{"compound": "Sr14Nb6O29", "space_group": "P1", "method": "r2SCAN+rVV10", "magnetic moment [μB/formula unit]": 0.00}
{"compound": "CaFe2P2", "space_group": "I4/mmm", "method": "DFT-PBE", "magnetic moment [μB/formula unit]": 0.00}
{"compound": "In(OH)3", "space_group": "R-3", "method": "r2SCAN+rVV10", "total magnetic moment [μB per formula unit]": 0.00}
{"compound": "PtAu2Sn4", "space_group": "C2/m", "method": "r2SCAN+rVV10", "net magnetic moment [μB/formula unit]": 0.00}
{"compound": "CsZn4SbAs2", "space_group": "P4/mmm", "method": "DFT (r2SCAN)", "total magnetic moment [μB/formula unit]": 0.00}
{"compound": "C11b MoSi2", "method": "DFT-PBEsol", "total spin moment [μB per formula unit]": 0.00}
{"compound": "Cu3NiO6", "space_group": "Cmmm", "method": "DFT (r2SCAN)", "remark": "the magnetic order is undecided", "total magnetic moment per formula unit [μ_B]": 2.16}
{"compound": "Co2RuSn", "space_group": "Fm-3m", "method": "hybrid DFT (HSE06)", "magnetic moment [μB per formula unit]": 5.86}
{"compound": "MnPtNi6", "space_group": "P4/mmm", "method": "LAK", "remark": "another spin order may be lower", "magnetic moment [μB/formula unit]": 8.81}
{"compound": "Li3Sc(BO3)2", "space_group": "P21/c", "method": "DFT (r2SCAN)", "total magnetic moment [μB per formula unit]": 0.00}
{"compound": "Ti2CrPt", "space_group": "P4/mmm", "method": "DFT (r2SCAN)", "total spin moment [μB/formula unit]": 0.4}
{"compound": "GdPdSb", "space_group": "F-43m", "method": "vdW-DF-cx+U", "remark": "another spin order may be lower", "total magnetic moment [μB per formula unit]": 7.00}